Calculated properties

r2SCAN+rVV10 gives C16H20MnN6O8 in P-1 a nearest neighbours (Mn–O) of 2.14 Å. DFT-r2SCAN predicts that Heusler Ru2ZrSn has a nearest neighbours (Ru–Sn) of 2.79 Å and a nearest neighbours (Ru–Zr) of 2.79 Å. DFT-r2SCAN gives DyFeGe2 in P21/m a nearest neighbours (Fe–Ge) of 2.30 Å and a nearest neighbours (Dy–Ge) of 3.05 Å. r2SCAN+U predicts that Ca3Fe4V6O24 in P-1, no. 2 has a nearest neighbours (V–O) of 1.63 Å, a nearest neighbours (Fe–O) of 1.89 Å and a nearest neighbours (Ca–O) of 2.22 Å. r2SCAN+U gives BaEu2VO5 in Immm, no. 71 a nearest neighbours (V–O) of 1.89 Å, a nearest neighbours (Eu–O) of 2.39 Å and a nearest neighbours (Ba–O) of 2.91 Å. r2SCAN+rVV10 predicts that LiCa2PaTe4 in P2/m, no. 10 has a nearest neighbours (Li–Te) of 3.08 Å, a nearest neighbours (Pa–Te) of 3.11 Å and a nearest neighbours (Ca–Te) of 3.13 Å. DFT-r2SCAN predicts that Ti5AgSb3 in P63/mcm has a nearest neighbours (Ti–Ag) of 2.74 Å, a nearest neighbours (Ti–Sb) of 2.78 Å and a nearest neighbours (Ti–Ti) of 2.79 Å. r2SCAN+rVV10 gives Rb2PbZn2Se4 in C2/m, no. 12 a nearest neighbours (Zn–Se) of 2.39 Å, a nearest neighbours (Pb–Se) of 3.04 Å and a nearest neighbours (Rb–Se) of 3.46 Å. r2SCAN+U predicts that olivine iron(III) phosphate in Pnma, no. 62 has a nearest neighbours (P–O) of 1.51 Å and a nearest neighbours (Fe–O) of 1.92 Å. r2SCAN+U predicts that KLaMnWO6 in P21, no. 4 has a nearest neighbours (W–O) of 1.83 Å, a nearest neighbours (Mn–O) of 2.13 Å, a nearest neighbours (La–O) of 2.43 Å and a nearest neighbours (K–O) of 2.65 Å. DFT-r2SCAN predicts that MgZrPd2Sb2 in I-42d, no. 122 has a nearest neighbours (Zr–Pd) of 2.72 Å, a nearest neighbours (Pd–Sb) of 2.74 Å and a nearest neighbours (Mg–Pd) of 2.77 Å. DFT-r2SCAN gives SrAgAsO4 in Cmcm, no. 63 a nearest neighbours (As–O) of 1.69 Å, a nearest neighbours (Ag–O) of 2.31 Å and a nearest neighbours (Sr–O) of 2.48 Å. DFT-r2SCAN gives YNiCu2Ga in Imm2 a nearest neighbours (Ni–Cu) of 2.35 Å, a nearest neighbours (Ni–Ga) of 2.39 Å and a nearest neighbours (Y–Ni) of 2.97 Å. DFT-r2SCAN predicts that KGaW2O8 in P-3m1, no. 164 has a nearest neighbours (W–O) of 1.74 Å, a nearest neighbours (Ga–O) of 1.95 Å and a nearest neighbours (K–O) of 2.83 Å. DFT-r2SCAN predicts that Zr2B in C2/m, no. 12 has a nearest neighbours (B–B) of 1.77 Å and a nearest neighbours (Zr–B) of 2.49 Å. r2SCAN+rVV10 gives RbLuZnS3 in Cmcm a nearest neighbours (Zn–S) of 2.29 Å, a nearest neighbours (Lu–S) of 2.69 Å and a nearest neighbours (Rb–S) of 3.32 Å. r2SCAN+U gives Fe3Si2O8 in P21/c, no. 14 a nearest neighbours (Si–O) of 1.61 Å and a nearest neighbours (Fe–O) of 1.95 Å. r2SCAN+rVV10 gives MnNbTe2 in Cmce, no. 64 a nearest neighbours (Mn–Te) of 2.61 Å and a nearest neighbours (Mn–Nb) of 2.69 Å. DFT-r2SCAN gives PrCuGa3 in I4mm, no. 107 a nearest neighbours (Cu–Ga) of 2.39 Å and a nearest neighbours (Pr–Ga) of 3.14 Å. r2SCAN+rVV10 predicts that La2YScBi4 in P2/m has a nearest neighbours (Sc–Bi) of 3.08 Å, a nearest neighbours (Y–Bi) of 3.14 Å and a nearest neighbours (La–Bi) of 3.25 Å. DFT-r2SCAN gives Y6AgGa5 in Cmmm, no. 65 a nearest neighbours (Y–Ga) of 3.04 Å and a nearest neighbours (Y–Ag) of 3.11 Å. DFT-r2SCAN predicts that TmFe4Al8 in I4/mmm, no. 139 has a nearest neighbours (Fe–Fe) of 2.49 Å, a nearest neighbours (Fe–Al) of 2.51 Å and a nearest neighbours (Tm–Al) of 2.96 Å. r2SCAN+rVV10 gives CmSCl in P21/c, no. 14 a nearest neighbours (Cm–S) of 2.76 Å and a nearest neighbours (Cm–Cl) of 2.84 Å. DFT-r2SCAN gives VCo4Zn3 in I4/mmm a nearest neighbours (Co–Zn) of 2.46 Å and a nearest neighbours (V–Co) of 2.46 Å. DFT-r2SCAN predicts that NpOF in Pmmn, no. 59 has a nearest neighbours (Np–O) of 2.32 Å and a nearest neighbours (Np–F) of 2.53 Å. DFT-r2SCAN gives Pt5Sb2 in C2/c a nearest neighbours (Pt–Sb) of 2.61 Å. DFT-r2SCAN gives CaCo2Sn2 in C2/m, no. 12 a nearest neighbours (Co–Sn) of 2.55 Å and a nearest neighbours (Ca–Co) of 3.24 Å. DFT-r2SCAN predicts that LaFeNi3Cu in P-6m2, no. 187 has a nearest neighbours (Fe–Ni) of 2.44 Å, a nearest neighbours (Ni–Cu) of 2.44 Å and a nearest neighbours (La–Fe) of 2.95 Å. DFT-r2SCAN gives HoZn in Pm-3m, no. 221 a nearest neighbours (Ho–Zn) of 3.05 Å. r2SCAN+rVV10 gives Rb2BaO2 in P-3m1, no. 164 a nearest neighbours (Rb–O) of 2.69 Å and a nearest neighbours (Ba–O) of 2.78 Å. DFT-r2SCAN predicts that BaPd2P4 in I4/mmm, no. 139 has a nearest neighbours (P–P) of 2.20 Å, a nearest neighbours (Pd–P) of 2.39 Å and a nearest neighbours (Ba–P) of 3.36 Å. DFT-r2SCAN predicts that Mg8Ag2Au in C2/m, no. 12 has a nearest neighbours (Mg–Au) of 2.71 Å and a nearest neighbours (Mg–Ag) of 2.79 Å.